LaMg$_{14}$Y (space group Amm2)
functional: r2SCAN meta-GGA
principal EFG component V$_{zz}$ at the La site: 5.61 ×10²¹ V/m²
EFG asymmetry (La): 0.38
magnitude of the La quadrupole coupling constant: 27.9 MHz
highest ν$_{NQR}$(La): 5.89 MHz
principal EFG component V$_{zz}$ at the Y site: -2.77 ×10²¹ V/m²
EFG asymmetry (Y): 0.19

As$_2$K$_2$O$_8$Th (space group P2$_1$/c)
functional: r2SCAN meta-GGA
principal EFG component V$_{zz}$ at the Th site: 29.1 ×10²¹ V/m²
EFG asymmetry (Th): 0.96
magnitude of the Th quadrupole coupling constant: 2189 MHz
highest ν$_{NQR}$(Th): 583 MHz